Formula, Symmetry, Case, Functional, Remark, Result
Lu2IBr5, P4322, -, HSE06, -, computed band gap E_g 4.38 eV
In₃BN₃P, "P3m1, No. 156", +2% biaxial strain parallel to (112̄0), HSE06, -, cell volume per atom 15.1 Å^3/atom
SrNiC (strontium nickel carbide), "P4/nmm, No. 129", -, r2SCAN+rVV10, -, EFG tensor eigenvalue V_zz for Sr -8.46 ×10²¹ V/m²; Sr quadrupolar asymmetry parameter η_Q 0.00; Sr quadrupolar coupling constant C_Q (absolute value) 62.4 MHz; maximum strontium nuclear quadrupole resonance (NQR) frequency 10.4 MHz; EFG tensor eigenvalue V_zz for Ni 0.80 ×10²¹ V/m²; Ni quadrupolar asymmetry parameter η_Q 0.00
intermetallic Ti₄RhPd, "Cmmm, No. 65", -, r2SCAN, -, cell volume per atom 15.6 Å^3/atom
Fe₂P₂O₇, "C2/m, No. 12", +1% axial strain along [010] at fixed cross-section, evGW0@r2SCAN, doubtful: this method may have relaxed the cell to another structure than the given one, computed band gap E_g 2.91 eV
rutile SnO2, P42/mnm, interstitial Sn, r2SCAN with HSE06 band edges, further charges may be stable, (3+/4+) transition level above the valence band 2.48 eV; (3+/4+) transition level below the conduction band 0.36 eV; (0/+) donor level above the valence band 2.82 eV
intermetallic Zr₄PdAg, "P4/mmm, No. 123", -, r2SCAN+D3(BJ), -, density of states N(E) averaged over approximately E_F ± 0.2 eV 0.478 states/eV per atom
YTa₃N₆ (yttrium tantalum nitride), "P2₁/m, No. 11", -, r2SCAN + spin-orbit coupling, "The undoped crystal's own electrons and holes change the coefficient by 10 μV/K or more up to 10¹⁹ per cm³ at 900 K, and the second set's often at heavier doping and lower temperature too. Those values hang on the gap, and on giving electrons and holes the same relaxation time. r2SCAN usually makes a gap too narrow. HSE06 gives these bands a gap of 1.29 eV", intrinsic conductivity normalised by the relaxation time τ at 600 K 0.0022 ×10¹⁸ per Ω m s; intrinsic conductivity normalised by the relaxation time τ at 900 K 0.056 ×10¹⁸ per Ω m s
Na₂Pb₂Ge₂O₇, "P3̄, No. 147", -, r2SCAN, -, ab-plane hole mass 3.1 m_e; hole effective mass along c 1.4 m_e
Li3WRh4, I4/mmm, -, r2SCAN, -, EFG tensor eigenvalue V_zz for W -2.28 ×10²¹ V/m²; W quadrupolar asymmetry parameter η_Q 0.00; EFG tensor eigenvalue V_zz for Rh -5.49 ×10²¹ V/m²; Rh quadrupolar asymmetry parameter η_Q 0.54
film of Pb (001) on MoB₂ (101̄4) (rhombohedral MoB₂ structure), -, -, r2SCAN+rVV10, -, work of separation W_sep 1.53 J/m2; work of adhesion (capped at twice the metal surface energy) 0.93 J/m2; Young's contact angle 0 deg; separation between the metal and substrate slabs 2.21 angstrom
Li₃NdTb₂Se₆ (lithium neodymium terbium selenide), "C2/m, No. 12", -, r2SCAN, -, nearest-neighbour bond length d(Li–Se) 2.80 angstrom; nearest-neighbour bond length d(Tb–Se) 2.87 angstrom; nearest-neighbour bond length d(Nd–Se) 2.94 angstrom
Sr2PbF8, Cm, -, r2SCAN, -, energy above the convex hull 33 meV per atom; cohesive energy 4.50 eV per atom; D_calc 5.91 g/cc; formation energy per atom including spin-orbit coupling -3.248 eV per atom
BaAu₂GaGe (barium gold gallium germanide), "I4̄m2, No. 119", -1.5% biaxial strain parallel to (110), r2SCAN, without LO-TO splitting, top zone-centre optical mode 172 1/cm
ZrTa, P4/nmm, -, PET-OMAD-S (machine-learned potential), without LO-TO splitting, top zone-centre optical mode 164 1/cm
Cu₂SF, "Imma, No. 74", -, r2SCAN, -, Re(ε) at 633 nm -3.1; Im(ε) at 633 nm 4.7